Simulation summary

We ran r²SCAN+D3(BJ) on Al2Ge (space group P63/mmc) and found that its density is 3.205 g/cc, its average nearest-neighbor distance is 2.549 angstrom, its lattice constant a is 3.930 angstrom, its unit-cell parameter c is 9.807 angstrom and its mean bond length between the Ge site and its 6 nearest neighbours is 2.549 angstrom.